Ba₂YCr₃O₇ (Pmmm), calculated at 300 K / r²SCAN+U / lattice thermal conductivity: 5.7 W m⁻¹ K⁻¹ / isotopically pure lattice thermal conductivity: 5.8 W m⁻¹ K⁻¹ / lattice thermal conductivity of a polycrystal with 100 nm grains: 4.2 W m⁻¹ K⁻¹ / phononic thermal diffusivity: 2.3 mm²/s / CV per unit volume: 2.52 MJ/(m³ K) / mode-heat-capacity-weighted average anharmonic linewidth as a percentage of frequency: 2.0
InAlS₃ (Cmc2₁), calculated at 600 K / r²SCAN+rVV10 / κ_lat (a axis): 2.3 W m⁻¹ K⁻¹